With r2SCAN, we obtain for silver(I) selenate (Ag2SeO4) [Fddd] a vibrational entropy at 50 K of 42.0 J/(mol K), a vibrational entropy at 100 K of 92.4 J/(mol K), a vibrational entropy at 200 K of 165.2 J/(mol K), a vibrational entropy at 298 K of 217.7 J/(mol K), a vibrational entropy at 600 K of 324.1 J/(mol K) and a vibrational entropy at 1000 K of 409.5 J/(mol K). In experiments on it, the standard entropy is 202 J/(mol K) (298.15 K).
Calculations on aluminogermanate sodalite Li4Al3Ge3O12Cl with r2SCAN yield a vibrational entropy at 50 K of 23 J/(mol K), a vibrational entropy at 100 K of 92 J/(mol K), a vibrational entropy at 200 K of 248 J/(mol K), a vibrational entropy at 298 K of 391 J/(mol K), a vibrational entropy at 600 K of 715 J/(mol K) and a vibrational entropy at 1000 K of 989 J/(mol K).